Computed values

Calculations on Ag3Mg(AsO4)2 (P1, #1) with r²SCAN yield a Vzz at the Mg nucleus of 1.70 ×10²¹ V/m², a quadrupole asymmetry parameter for magnesium of 0.29, an absolute value of the nuclear quadrupole coupling constant of magnesium of 8.18 MHz and a highest ν_NQR(Mg) of 2.42 MHz.
With r²SCAN, we obtain for Na2MnTeO6 (R3, #146) (spins ferromagnetic) a total magnetic moment per atom of 0.30 μ_B/atom.
With r²SCAN, we obtain for Ca2AlGe2 (P4/mbm, #127) a Ca 3d partial density of states at the Fermi level per eV per Ca atom of 0.41, an Al 3p partial density of states at the Fermi level per eV per Al atom of 0.28, a Ge 4s partial density of states at the Fermi level per eV per Ge atom of 0.029 and a Ge 4p partial density of states at the Fermi level per eV per Ge atom of 0.34.
Calculations on Ag2Au3S3 (C2) with r2SCAN+rVV10 yield a λ_dip (reflectance) of 700 nm and a reflectivity at the bottom of the spectral dip of 22 %.
Calculations on RuO2 on BP(001) with r2SCAN with HSE06 band edges (remark: this method failed a lab check: a barrier's change between two contacts on one III–V crystal; this method failed a lab check: a barrier's change between two nitrides or other such compounds on Si or Ge) yield a ΦBn of 1.38 eV and a ΦBp of 0.57 eV.
Calculations on BaCr5S8 (C2/m, #12) with r²SCAN (remark: has imaginary modes) yield a frequency of the most unstable phonon mode of -23 1/cm and a phonon cutoff frequency of 377 1/cm.
Calculations on In2Ga2PSb3 (P-4m2) (on the lattice of In2Al2PSb3) with PET-OMat-S (machine-learned potential) yield an elastic stiffness coefficient c44 of 32.68 GPa, a Voigt-Reuss-Hill Poisson ratio ν_VRH of 0.261, a longitudinal wave speed cL in a polycrystal of 3.888 km s⁻¹, an aggregate shear-wave velocity VS of 2.213 km s⁻¹ and a θD from the mean sound velocity of 233.8 K.
Calculations on the LaAlxY1−xO3 (x = 0.5)–KxAg1−xSbO3 (x = 0.5) heterointerface, strained to PbTi0.75Ge0.25O3 (001) with a dielectric-dependent hybrid+SOC yield an Ev(LaAl0.5Y0.5O3) - Ev(K0.5Ag0.5SbO3) of -0.721 eV, a calculated band gap Eg of LaAl0.5Y0.5O3 of 6.823 eV and a calculated band gap Eg of K0.5Ag0.5SbO3 of 1.159 eV.
Calculations on CaY2HfAs4 (P2/m, #10) with r²SCAN yield a bandgap calculated with spin–orbit coupling (SOC) of 0.00 eV.
With r²SCAN, we obtain for ScZr5In2 (Pbam) a reflectance at 450 nm of 51 %, a reflectance at 550 nm of 57 %, a reflectance at 633 nm of 61 % and a reflectance at 650 nm of 61 %.
With r2SCAN+rVV10, we obtain for Ra(OH)Cl·2H2O (P4/nmm, #129) an energy spacing of the two uppermost valence bands of 0.00 eV.
Calculations on AuIrO2 (P63/mmc, #194) with SG4 (remark: without LO-TO splitting) yield a highest-frequency Γ mode without LO–TO splitting of 646 1/cm.
With r²SCAN, we obtain for a (110)-oriented surface of AgBi3O6 (P2/m, #10) (O-terminated, with O and O beneath, from the bulk band edges) a surface IP of 5.75 eV.
Calculations on ZnAlCr4S8 (F-43m, #216) with r²SCAN yield a logarithmic volume derivative of the magnetic moment of 0.49 and a B of 93.1 GPa.
With r²SCAN, we obtain for Na4Pb (I4/m, #87) an E_f of -0.19 eV/atom.
With r2SCAN+U, we obtain for MnFeF4 (Pnc2) an a-axis hole effective mass of 13 mₑ and a hole mass along the b-axis of 35 mₑ.
Calculations on a Ga–Y defect pair (Ga(Sn)–Y(Sn)) in tetragonal tin(II) oxide with HSE06 yield a (+2/0) CTL above the VBM of 0.32 eV and a (+2/0) CTL below the CBM of 0.29 eV.
With r²SCAN, we obtain for Cu6Au12Ge (R-3) an absolute value of the nuclear quadrupole coupling constant of germanium of 7.39 MHz and a highest ν_NQR(Ge) of 1.23 MHz.
With HSE06, we obtain for Ru2O5 (C2/c, #15) an average altermagnetic splitting ⟨ΔE⟩ from HSE06 of 0.090 eV.
Calculations on the neutral In vacancy (site 2 of 3) in In2GaN3 (P-4m2, #115) (48-atom cell, from the pure elements) with r2SCAN+D4 yield a formation energy of 6.30 eV.
With r2SCAN+rVV10, we obtain for K3Fe2Se4 (Pnma) (at 300 K) an a-axis lattice thermal conductivity of a single 100 nm grain of 0.52 W/mK, an intragrain lattice thermal conductivity along b for a grain size of 100 nm of 0.78 W/mK and a lattice contribution to the thermal conductivity along c within one grain of size 100 nm of 0.52 W/mK.
Calculations on Ca2H3Br (P-3m1, #164) with r2SCAN shifted to the HSE06 gap yield an ordinary refractive index at 589 nm of 2.25 and a refractive index for 589 nm light polarised parallel to the c-axis of 2.08.
With r2SCAN+rVV10, we obtain for AgUBr6 (P-31m) a modulus of rigidity (G) of 5.3 GPa, a Young's modulus (Y) of 13.9 GPa, a lateral contraction ratio ν of 0.31, a crystallographic density Dx of 5.23 g/cm^3, a B of 11.6 GPa and a universal elastic anisotropy (AU) of 5.4.
Calculations on a (010)-oriented surface of ordered Mg0.5Cd0.5Te (Pmc21, #26) (CdTe-terminated, with MgTe beneath) with r2SCAN+rVV10 yield a vertical relaxation of surface tellurium (negative towards the centre of the slab) of 0.23 angstrom and a vertical relaxation of surface cadmium (negative towards the centre of the slab) of -0.71 angstrom.
With r²SCAN, we obtain for BaNiAuSn2 (P4/nmm, #129) a Ba 5d partial density of states at the Fermi level per eV per Ba atom of 0.53, a Ni 3d partial density of states at the Fermi level per eV per Ni atom of 0.55, an Au 5d partial density of states at the Fermi level per eV per Au atom of 0.12, a Sn 5s partial density of states at the Fermi level per eV per Sn atom of 0.046 and a Sn 5p partial density of states at the Fermi level per eV per Sn atom of 0.54.
With LDA, we obtain for ZrSn2S5Se (P3m1) a minimum optical phonon frequency ω_min at the Γ point (imaginary modes negative) of 24.71 1/cm.
With r2SCAN+rVV10, we obtain for Mg10AuBi4 (I4/m, #87) a nearest-neighbour bond length d(Mg–Au) of 2.68 angstrom and a nearest-neighbour bond length d(Mg–Bi) of 2.96 angstrom.
With HSE12s, we obtain for ordered SbTeSe0.75S0.25 (P1, #1) (-3% uniaxial strain along [010]) a calculated band-gap energy of 0.00 eV.
Calculations on Ag3In3SnS8 (R-3m) with r²SCAN yield a Vzz at the Sn nucleus of -0.164 ×10²¹ V/m² and a quadrupole asymmetry parameter for tin of 0.00.
With r2SCAN with HSE06's shift, we obtain for melt-quenched amorphous Al0.62Zr0.38O1.69 (remark: a learned potential made the glass) a calculated Tauc optical gap of 5.486 eV and a real part of the refractive index at 633 nm of 1.907.
Calculations on Pt3Sb2 (Ibam, #72) with r²SCAN yield a bulk modulus B0 of 149 GPa.
Calculations on HfRu3Ga2 (P-3m1) with r²SCAN yield an absolute value of the nuclear quadrupole coupling constant of gallium of 0.366 MHz and a highest ν_NQR(Ga) of 0.183 MHz.